Simulation summary

## FeSnAs (Pmn2_1, no. 31)
revPBE results
unit-cell volume: 113.2 Å³
number of atoms in the cell: 6
volume per atom: 18.87 Å³

## Tl2Li2SnS4 (Ibam)
PBEsol results
unit-cell volume: 836.3 Å³
number of atoms in the cell: 36
volume per atom: 23.23 Å³